Calculations on RbMoBr3Cl3 [Cm] with r2SCAN+U+rVV10 yield an electron mass (normal to the bc plane) of 1.6 m_e, an electron mass (along b) of 1.8 m_e and an electron mass (along c) of 2.0 m_e.
Calculations on Li5SbO5 [#12] with r2SCAN yield an electron mass (along b) of 0.50 m_e, an electron mass (at 12° from the normal to the ab plane) of 0.52 m_e and an electron mass (at 12° from a) of 0.72 m_e.